Simulation summary

r2SCAN+rVV10 predicts that rhombohedral B(10-11) with a ζ-Fe2N-type V2C(010) overlayer (remark: this method failed a lab check: work of separation) has an interface separation energy of 5.00 J m-2.

r2SCAN+rVV10 predicts that cubic GaAs(100) with a tetragonal Pb2ZrTiO6(110) [perovskite (100)] overlayer has an interface separation energy of 1.24 J m-2, a shortest interatomic distance across the interface of 1.89 angstrom and an interface dipole Δ of -1.03 eV.

r2SCAN+rVV10 predicts that monoclinic Li3TaO4(010) with a tetragonal Sn(110) overlayer (remark: this method failed a lab check: work of separation) has an interface separation energy of 0.34 J m-2.

r2SCAN+rVV10 predicts that P6422 TaSi2(10-11) on Cmcm InPO4(011) (remark: this method failed a lab check: work of separation) has an interface separation energy of 1.59 J m-2.